SrCaMn2O6 in I-42m; r2SCAN+U; V/N: 10.7 Å3/atom